Cu2BeSiTe4 in I-42m
functional: HSE
volume of the unit cell: 403.0 Å³
number of formula units Z: 2